Formula; Space group; Method; Result
Sr6HgIn4; P4/mmm; r2SCAN meta-GGA; "unit-cell volume 394.5 Å³; number of formula units Z 1"
Nb₆MoCo; Pmmm; r2SCAN meta-GGA; "unit cell volume 133.7 Å³; number of atoms in the cell 8"
Mg13Al14; Im-3m; r2SCAN meta-GGA; "volume of the unit cell (Z = 2) 1028 Å³; volume per atom 19.03 Å³"
Al2SiTe; C2/m; r2SCAN+rVV10; "unit cell volume 412.8 Å³; number of formula units Z 4; volume per atom 25.80 Å³"
GaY₅N₆; Amm2; r2SCAN meta-GGA; "volume of the unit cell (Z = 2) 389.2 Å³; volume per atom 16.22 Å³"
La₂LuY₃Bi₆; C2/m; HISS; "unit cell volume 789.3 Å³; number of formula units Z 2; volume per atom 32.89 Å³"
Mn₂TiSn; Fm3̄m; r2SCAN+rVV10; "cell volume 255.7 Å³; number of formula units Z 4"
Ti₄Mo₃; Cm; DFT (PBEsol); "unit-cell volume 219.7 Å³; number of atoms in the cell 14"